Task: estimate the DFT-r2SCAN result for gallium tin sulfide (Ga2SnS4) [Cccm].
Answer: electrons per atom (filled shells, S 3p) 4.6 and band centre from the valence band top (filled shells, S 3p) -2.78 eV

Task: estimate the DFT-r2SCAN result for barium tin oxide (BaSn2O3) [Imma].
Answer: bulk modulus 36 GPa

Task: estimate the DFT-r2SCAN result for CaLa2N2 [Immm].
Answer: unscreened plasma energy of free electrons 2.84 eV, least unscreened plasma energy over polarisations 1.15 eV, lowest plasmon 10.95 eV, sunlight absorbed by an opaque piece 67 %, daylight through a 10 nm film 71 % and width of hyperbolic range 0.19 eV

Q: What does DFT-r2SCAN give for CsNaBr2 [P4/nmm] (+1.5% biaxial strain in the (001) plane, other dimensions held) (remark: doubtful)?
A: The hole mass (harmonic mean over directions) is 1.486 m_e.

Task: estimate the DFT-HSE06 result for a Mn-on-Ti substitution (Mn_{Ti}) (site 2 of 2) in titanium gallium carbide (Ti8GaC4) [C2/m] (1 out of 16) (remark: doubtful: it includes the strain energy of another functional's geometry).
Answer: substitution energy 3.71 eV

Q: What does DFT-r2SCAN give for magnesium iron phosphide (MgFe2P2) [I4/mmm]?
A: The largest spin moment within a sphere is 1.04 μB.

Q: What does r²SCAN+U give for cesium thallium iron fluoride (Cs2TlFeF6) [Fm-3m]?
A: The volume is 19.6 Å³/atom.

Q: What does r²SCAN shifted to the HSE06 gap give for zinc selenite (ZnSeO3) [Pbca]?
A: The refractive index at 589 nm (along a) is 1.93, the refractive index at 589 nm (along b) is 1.96 and the refractive index at 589 nm (along c) is 1.81.

Q: What does DFT-PBEsol give for barium palladium oxide (Ba2PdO4) [Cmmm] (remark: doubtful: the gap is so narrow that the bands may be crossed or inverted)?
A: The calculated band gap is 0.02 eV.

Task: estimate the DFT-r2SCAN result for C16H16O5 [P21].
Answer: r2SCAN gap without the coupling 3.34 eV

Task: estimate the DFT-r2SCAN result for AgAlGeO4 [I-4].
Answer: lattice constant a 5.059 Å, lattice constant c 7.826 Å, density 4.501 g/cm³ and mean distance to the nearest neighbour 1.842 Å

Task: estimate the r²SCAN+rVV10 with HSE06 band edges result for a monoclinic xenon tetrafluoride (10-2)/hexagonal tungsten disulfide (0001) stack.
Answer: valence offset (film less substrate) -4.21 eV and conduction offset (film less substrate) -1.07 eV

Task: estimate the DFT-r2SCAN result for iridium germanide (IrGe) [Pnma].
Answer: bulk modulus 186 GPa

Task: estimate the r²SCAN+rVV10 result for the Ba-Ca-Pd-Bi compound Ba2CaPd3Bi4 [P-4m2] (remark: metallic, and in good metals electrons carry most of the heat).
Answer: bulk over shear modulus 2.87, longitudinal sound speed 3.14 km/s, transverse sound speed 1.53 km/s, mean sound speed 1.72 km/s, Debye temperature 168 K and minimum lattice thermal conductivity 0.37 W/(m K)

Task: estimate the DFT-PBEsol result for lithium hafnium rhodium germanide (LiHfRhGe) [F-43m].
Answer: mean electron effective mass 0.56 m_e

Task: estimate the DFT-HSE06 result for potassium terbium uranium sulfide (K2Tb2US6) [C2/m] (remark: 4f levels left out).
Answer: calculated band gap 2.81 eV

Q: What does DFT-r2SCAN give for the Sr-Ni-Pd-Ga compound Sr2NiPd4Ga3 [P-4m2]?
A: The absorption of a small sphere in water (400 to 700 nm) is 26 μm²/μm³ and the absorption of a small sphere in water (700 to 1350 nm) is 5.2 μm²/μm³.

Q: What does r²SCAN+rVV10 with HSE06 band edges give for a hexagonal beryllium oxide (10-10)/orthorhombic BaCu2Se2 (100) stack?
A: The valence offset (film less substrate) is -4.24 eV and the conduction offset (film less substrate) is 3.67 eV.

Task: estimate the PET-MAD-S 1.6 (machine-learned potential) result for ordered MoSb0.5P0.5 [Pmn21].
Answer: lowest optical phonon at the zone centre (negative if imaginary) 117.1 cm⁻¹

Task: estimate the r²SCAN + SOC result for Rh2MoO6 [P42/mnm] (remark: The undoped crystal's own electrons and holes change the coefficient by 10 μV/K or more up to 10²¹ per cm³ at 300 K, up to 10²¹ at 600 K and up to 10²¹ at 900 K, and the second set's often at heavier doping and lower temperature too. Those values, of which some even have their sign reversed, hang on the overlap, and on giving electrons and holes the same relaxation time. r2SCAN can close a real gap. HSE06 gives these bands a gap of 0.63 eV).
Answer: undoped conductivity over relaxation time (a, 300 K) 25 ×10¹⁸ per Ω m s, undoped conductivity over relaxation time (a, 600 K) 34 ×10¹⁸ per Ω m s, undoped conductivity over relaxation time (a, 900 K) 47 ×10¹⁸ per Ω m s, undoped conductivity over relaxation time (c, 300 K) 31 ×10¹⁸ per Ω m s, undoped conductivity over relaxation time (c, 600 K) 33 ×10¹⁸ per Ω m s and undoped conductivity over relaxation time (c, 900 K) 35 ×10¹⁸ per Ω m s

Task: estimate the DFT-r2SCAN result for A15 V3Au [Pm-3n].
Answer: rms displacement along one axis at 298 K (V) 0.075 Å and rms displacement along one axis at 298 K (Au) 0.068 Å

Q: What does DFT-r2SCAN give for As2Te2O9 [Cc]?
A: The strongest infrared line is 756 cm-1, the strongest infrared line's intensity is 1648 km/mol, the total infrared intensity is 13323 km/mol and the highest polar longitudinal frequency is 902 cm-1.

Q: What does optB86b-vdW give for Ag2HgSe2 [P21/c]?
A: The net magnetic moment is 0.00 μB/atom.

Q: What does DFT-r2SCAN give for calcium iron cobalt boride (CaFeCoB2) [I-4m2]?
A: The mean Bader basin volume (Ca) is 13.2 Å³, the mean Bader basin volume (Fe) is 12.2 Å³, the mean Bader basin volume (Co) is 12.5 Å³ and the mean Bader basin volume (B) is 12.9 Å³.

Q: What does perturbation theory (r²SCAN) give for NbSeBr3 [P2/c]?
A: The electronic permittivity, as AMSET was given it is 5.4.

Task: estimate the DFT-r2SCAN result for the Ti-V-Pd compound Ti3VPd12 [P4/mmm].
Answer: net magnetic moment 0.12 μB/atom

Task: estimate the r²SCAN + SOC result for n-type conduction in silver aluminum sulfide (AgAlS2) [P3m1].
Answer: Seebeck coefficient at 900 K (doping 1e+18 per cm³) -682 μV/K, Seebeck coefficient at 900 K (doping 1e+19 per cm³) -484 μV/K, Seebeck coefficient at 900 K (doping 1e+20 per cm³) -292 μV/K and Seebeck coefficient at 900 K (doping 1e+21 per cm³) -119 μV/K

Q: What does DFT-r2SCAN give for strontium indium gallium oxide (Sr2InGaO5) [Cmc21] (remark: signs depend on the cell's orientation)?
A: The second-harmonic coefficient (d32) is -0.75 pm/V, the second-harmonic coefficient (d31) is -0.48 pm/V and the second-harmonic coefficient (d33) is 0.31 pm/V.

Task: estimate the r²SCAN+rVV10 result for a (0 0 1)-oriented surface of cesium strontium niobium oxide (Cs2Sr2Nb3O10) [I4/mmm].
Answer: work function 1.93 eV

Q: What does r²SCANh give for Ti3SnPo4O16 [C2]?
A: The volume is 12.0 Å³/atom.

Q: What does DFT-r2SCAN give for iridium(III) sulfide (Ir2S3) [R-3c] (T = 600 K)?
A: The lattice thermal conductivity within one 100 nm grain (a) is 8.6 W/(m K), the lattice thermal conductivity within one 100 nm grain (b) is 8.6 W/(m K) and the lattice thermal conductivity within one 100 nm grain (c) is 8.3 W/(m K).

Q: What does DFT-r2SCAN give for the Y-Ni-Pd-In compound Y3Ni2PdIn3 [P-62m]?
A: The wavelength (dip in reflectance) is 600 nm and the reflectance (dip in reflectance) is 48 %.